r2SCAN+rVV10 shifted to the HSE06 gap gives monoclinic Mo$_3$S$_7$Cl$_4$ [P2$_1$/c] a zero-frequency electronic refractive index of 2.48, an optical dielectric constant of 6.16, an index of refraction at 589 nm of 2.66, a long-wavelength birefringence of 0.209, a birefringence at 589 nm of 0.304 and a direct absorption onset at α = 1 μm⁻¹ of 2.96 eV. r2SCAN+rVV10 gives Fm-3m KCl(100) on Fm-3m RbH(100) a work of separation of 0.155 J/m2, a minimum distance across the interface d$_{min}$ of 3.17 angstrom and an interface dipole of 0.0674 eV.